Simulation summary

At the r2SCAN meta-GGA level, ordered Al0.25Ga0.75O (No. 1) (remark: doubtful) shows a hole mass (harmonic mean over directions) of 0.766 m_e.

According to HLE16, Zn3Pb3S2Se4 (No. 164) has a hole mass (harmonic mean over directions) of 0.287 m_e.